First-principles data

Within DFT-HSE06, hole-type charge carriers in TmBi$_2$O$_4$Cl in P4/mmm is found to have a Seebeck coefficient at 600 K (doping 1e+18 per cm³) of 663 μV/K, a Seebeck coefficient at 600 K (doping 1e+19 per cm³) of 465 μV/K, a Seebeck coefficient at 600 K (doping 1e+20 per cm³) of 273 μV/K and a Seebeck coefficient at 600 K (doping 1e+21 per cm³) of 123 μV/K.

Hole-type charge carriers in Ca$_4$BiAsO in I4mm was studied in HSE06 with spin–orbit coupling, where its Seebeck coefficient at 600 K (doping 1e+18 per cm³) equals 478 μV/K, its Seebeck coefficient at 600 K (doping 1e+19 per cm³) equals 285 μV/K, its Seebeck coefficient at 600 K (doping 1e+20 per cm³) equals 125 μV/K and its Seebeck coefficient at 600 K (doping 1e+21 per cm³) equals 57 μV/K.

Conduction electrons in TiNiGe in Pnma was studied in r2SCAN with spin–orbit coupling (remark: The undoped crystal's own electrons and holes change the coefficient by 10 μV/K or more up to 10²⁰ per cm³ at 300 K, up to 10²¹ at 600 K and up to 10²¹ at 900 K, and the second set's often at heavier doping and lower temperature too. Those values hang on the overlap, and on giving electrons and holes the same relaxation time. HSE06 gives these bands no gap), where its Seebeck coefficient at 600 K (doping 1e+18 per cm³) equals -33 μV/K, its Seebeck coefficient at 600 K (doping 1e+19 per cm³) equals -34 μV/K, its Seebeck coefficient at 600 K (doping 1e+20 per cm³) equals -40 μV/K and its Seebeck coefficient at 600 K (doping 1e+21 per cm³) equals -76 μV/K.

Within r2SCAN with spin–orbit coupling, holes in DyNiSb in F-43m (remark: The undoped crystal's own electrons and holes change the coefficient by 10 μV/K or more up to 10¹⁹ per cm³ at 600 K and up to 10²⁰ at 900 K, and the second set's often at heavier doping and lower temperature too. Those values hang on the gap, and on giving electrons and holes the same relaxation time. In the DFT code and without spin-orbit coupling, HSE06 gives these bands a gap of 0.45 eV) is found to have a Seebeck coefficient at 600 K (doping 1e+18 per cm³) of 141 μV/K, a Seebeck coefficient at 600 K (doping 1e+19 per cm³) of 338 μV/K, a Seebeck coefficient at 600 K (doping 1e+20 per cm³) of 197 μV/K and a Seebeck coefficient at 600 K (doping 1e+21 per cm³) of 65 μV/K.

Conduction electrons in Y$_3$GaC in Pm$\bar{3}$m was studied in HSE06 with spin–orbit coupling, where its Seebeck coefficient at 600 K (doping 1e+18 per cm³) equals -25 μV/K, its Seebeck coefficient at 600 K (doping 1e+19 per cm³) equals -28 μV/K, its Seebeck coefficient at 600 K (doping 1e+20 per cm³) equals -49 μV/K and its Seebeck coefficient at 600 K (doping 1e+21 per cm³) equals -59 μV/K.

Within r2SCAN with spin–orbit coupling, holes in AgPt2S4 in P2/m (remark: The undoped crystal's own electrons and holes change the coefficient by 10 μV/K or more up to 10¹⁸ per cm³ at 600 K and up to 10¹⁹ at 900 K, and the second set's often at heavier doping and lower temperature too. Those values, of which some even have their sign reversed, hang on the gap, and on giving electrons and holes the same relaxation time. r2SCAN usually makes a gap too narrow. HSE06 gives these bands a gap of 1.12 eV) is found to have a Seebeck coefficient at 600 K (doping 1e+18 per cm³) of 218 μV/K, a Seebeck coefficient at 600 K (doping 1e+19 per cm³) of 375 μV/K, a Seebeck coefficient at 600 K (doping 1e+20 per cm³) of 194 μV/K and a Seebeck coefficient at 600 K (doping 1e+21 per cm³) of 64 μV/K.

Hole-type charge carriers in HfSnO$_4$ in Cmmm was studied in HSE06 with spin–orbit coupling, where its Seebeck coefficient at 600 K (doping 1e+18 per cm³) equals 658 μV/K, its Seebeck coefficient at 600 K (doping 1e+19 per cm³) equals 460 μV/K, its Seebeck coefficient at 600 K (doping 1e+20 per cm³) equals 266 μV/K and its Seebeck coefficient at 600 K (doping 1e+21 per cm³) equals 109 μV/K.

Within r2SCAN with spin–orbit coupling, hole-type charge carriers in TlClO$_4$ in Pnma is found to have a Seebeck coefficient at 600 K (doping 1e+18 per cm³) of 731 μV/K, a Seebeck coefficient at 600 K (doping 1e+19 per cm³) of 533 μV/K, a Seebeck coefficient at 600 K (doping 1e+20 per cm³) of 336 μV/K and a Seebeck coefficient at 600 K (doping 1e+21 per cm³) of 154 μV/K.